1. tetragonal NiTl2F4 (I4/mmm): r2SCAN+U energy above the convex hull 0.0 meV atom⁻¹, volumetric mass density 7.83 g/cm³, heat of formation with spin-orbit effects included -2.052 eV/atom
2. orthorhombic VF5 (vanadium pentafluoride) (Pnma): r2SCAN+rVV10 energy above the convex hull 10 meV atom⁻¹, cohesive energy of the solid 4.50 eV/atom, volumetric mass density 2.96 g/cm³